compound; symmetry; method; splitting between the lowest and next conduction bands at the conduction band minimum [eV]; closest approach in energy of the top valence band to the next lower band around the VBM [eV]; lowest hole effective mass in any crystal direction [m₀]; mh* along the heaviest direction [m₀]; energy separation between the VBM and the opposite-spin valence band edge [eV]; energy separation between the highest and second-highest valence bands at the VBM k-point [eV]
Pr₃NSe₃; Pnma; r²SCAN+rVV10; 0.49; 0.05; 0.55; 1.56; 0.00; 0.13
GaVI3; Cmcm; r²SCAN+rVV10; 0.40; 0.00; 1.57; 3.09; 0.93; 0.26